{"formula": "CuCrHfS4", "sg": "Cm", "xc": "r2SCAN", "entropy of lattice vibrations at 50 K [J/(mol K)]": 21.0, "entropy of lattice vibrations at 100 K [J/(mol K)]": 63.0, "entropy of lattice vibrations at 200 K [J/(mol K)]": 143.5, "entropy of lattice vibrations at 298 K [J/(mol K)]": 203.0, "entropy of lattice vibrations at 600 K [J/(mol K)]": 318.5, "entropy of lattice vibrations at 1000 K [J/(mol K)]": 406.0}
{"formula": "beta-Ti2Se", "xc": "r2SCAN", "entropy of lattice vibrations at 50 K [J/(mol K)]": 3.6, "entropy of lattice vibrations at 100 K [J/(mol K)]": 19.8, "entropy of lattice vibrations at 200 K [J/(mol K)]": 55.2, "entropy of lattice vibrations at 298 K [J/(mol K)]": 81.3, "entropy of lattice vibrations at 600 K [J/(mol K)]": 131.1, "entropy of lattice vibrations at 1000 K [J/(mol K)]": 168.6}
{"formula": "black phosphorus (P)", "xc": "r2SCAN+rVV10", "entropy of lattice vibrations at 50 K [J/(mol K)]": 1.8, "entropy of lattice vibrations at 100 K [J/(mol K)]": 6.0, "entropy of lattice vibrations at 200 K [J/(mol K)]": 15.1, "entropy of lattice vibrations at 298 K [J/(mol K)]": 22.6, "entropy of lattice vibrations at 600 K [J/(mol K)]": 38.4, "entropy of lattice vibrations at 1000 K [J/(mol K)]": 50.7, "measured": "standard entropy 22.8 J/(mol K) (black, 298 K)"}
{"formula": "Na2CuScF7", "sg": "Pnma, #62", "xc": "r2SCAN", "entropy of lattice vibrations at 50 K [J/(mol K)]": 19, "entropy of lattice vibrations at 100 K [J/(mol K)]": 74, "entropy of lattice vibrations at 200 K [J/(mol K)]": 187, "entropy of lattice vibrations at 298 K [J/(mol K)]": 276, "entropy of lattice vibrations at 600 K [J/(mol K)]": 452, "entropy of lattice vibrations at 1000 K [J/(mol K)]": 590}
{"formula": "ScCl3", "sg": "R-3", "xc": "r2SCAN+rVV10", "entropy of lattice vibrations at 50 K [J/(mol K)]": 15.6, "entropy of lattice vibrations at 100 K [J/(mol K)]": 44.0, "entropy of lattice vibrations at 200 K [J/(mol K)]": 93.6, "entropy of lattice vibrations at 298 K [J/(mol K)]": 128.8, "entropy of lattice vibrations at 600 K [J/(mol K)]": 195.2, "entropy of lattice vibrations at 1000 K [J/(mol K)]": 245.6, "measured": "standard entropy 29 cal/(mol K) (BiI3 type, 298 K)"}
{"formula": "HgFe(SCN)4", "sg": "I-4", "xc": "r2SCAN", "entropy of lattice vibrations at 50 K [J/(mol K)]": 73, "entropy of lattice vibrations at 100 K [J/(mol K)]": 158, "entropy of lattice vibrations at 200 K [J/(mol K)]": 291, "entropy of lattice vibrations at 298 K [J/(mol K)]": 388, "entropy of lattice vibrations at 600 K [J/(mol K)]": 587, "entropy of lattice vibrations at 1000 K [J/(mol K)]": 746}
{"formula": "MgCdGe2As4", "sg": "I-4, #82", "xc": "r2SCAN+rVV10", "entropy of lattice vibrations at 50 K [J/(mol K)]": 37.6, "entropy of lattice vibrations at 100 K [J/(mol K)]": 100.0, "entropy of lattice vibrations at 200 K [J/(mol K)]": 202.4, "entropy of lattice vibrations at 298 K [J/(mol K)]": 273.6, "entropy of lattice vibrations at 600 K [J/(mol K)]": 408.0, "entropy of lattice vibrations at 1000 K [J/(mol K)]": 508.8}
{"formula": "potassium hydroxide (KOH)", "sg": "P21/c, #14", "xc": "r2SCAN", "entropy of lattice vibrations at 50 K [J/(mol K)]": 6.6, "entropy of lattice vibrations at 100 K [J/(mol K)]": 23.1, "entropy of lattice vibrations at 200 K [J/(mol K)]": 50.7, "entropy of lattice vibrations at 298 K [J/(mol K)]": 69.9, "entropy of lattice vibrations at 600 K [J/(mol K)]": 109.8, "entropy of lattice vibrations at 1000 K [J/(mol K)]": 142.2, "measured": "KOH (P21/m): standard entropy 81.2 J/(mol K) (298 K)"}
{"formula": "tetragonal silver cadmium iodide (Ag2CdI4)", "sg": "I-42m, #121", "xc": "r2SCAN+rVV10", "entropy of lattice vibrations at 50 K [J/(mol K)]": 107.1, "entropy of lattice vibrations at 100 K [J/(mol K)]": 200.9, "entropy of lattice vibrations at 200 K [J/(mol K)]": 312.9, "entropy of lattice vibrations at 298 K [J/(mol K)]": 380.8, "entropy of lattice vibrations at 600 K [J/(mol K)]": 501.9, "entropy of lattice vibrations at 1000 K [J/(mol K)]": 590.8}
{"formula": "Eu2PdH4", "sg": "Pnma, #62", "xc": "r2SCAN", "entropy of lattice vibrations at 50 K [J/(mol K)]": 28.0, "entropy of lattice vibrations at 100 K [J/(mol K)]": 67.9, "entropy of lattice vibrations at 200 K [J/(mol K)]": 125.3, "entropy of lattice vibrations at 298 K [J/(mol K)]": 168.0, "entropy of lattice vibrations at 600 K [J/(mol K)]": 261.8, "entropy of lattice vibrations at 1000 K [J/(mol K)]": 341.6}
{"formula": "SrCu4Sn2", "sg": "I4/mcm, #140", "xc": "r2SCAN", "entropy of lattice vibrations at 50 K [J/(mol K)]": 37.1, "entropy of lattice vibrations at 100 K [J/(mol K)]": 109.2, "entropy of lattice vibrations at 200 K [J/(mol K)]": 212.8, "entropy of lattice vibrations at 298 K [J/(mol K)]": 278.6, "entropy of lattice vibrations at 600 K [J/(mol K)]": 398.3, "entropy of lattice vibrations at 1000 K [J/(mol K)]": 487.2}
{"formula": "SrCaSi", "sg": "Pnma, #62", "xc": "r2SCAN", "entropy of lattice vibrations at 50 K [J/(mol K)]": 12.3, "entropy of lattice vibrations at 100 K [J/(mol K)]": 38.4, "entropy of lattice vibrations at 200 K [J/(mol K)]": 80.1, "entropy of lattice vibrations at 298 K [J/(mol K)]": 107.7, "entropy of lattice vibrations at 600 K [J/(mol K)]": 158.4, "entropy of lattice vibrations at 1000 K [J/(mol K)]": 196.5}